First-principles data

## praseodymium magnesium nickel oxide Pr$_2$MgNiO$_6$ (space group No. 159)
DFT (r2SCAN) results
remark: 4f moments left out
magnetic moment: 0.00 μB/formula unit

## Ba$_2$Mn$_2$Sb$_2$O (space group No. 194)
DFT (r2SCAN) results
net magnetic moment: 0.00 μB/formula unit

## strontium bismuth oxide SrBi$_2$O$_4$ (space group No. 12)
DFT (r2SCAN) results
magnetic moment: 0.00 μB per formula unit

## iron manganese boride Fe$_3$MnB$_2$ (space group No. 42)
DFT (PBEsol) results
total magnetic moment per formula unit: 5.48 μB

## barium monoferrite (BaFe$_2$S$_4$)
PBE+U results
total magnetic moment: 0.00 μB per formula unit

## PbLaO2Cl (space group Cmcm)
r2SCANh results
magnetic moment: 0.00 μB per formula unit

## Ag$_2$VO$_2$(AsO$_4$) (space group No. 2)
DFT (r2SCAN) results
magnetic moment: 0.00 μB per formula unit

## scandium chromium fluoride Sc$_2$CrF$_8$ (space group No. 12)
r2SCAN+SOC results
total magnetic moment: 4.00 μB per formula unit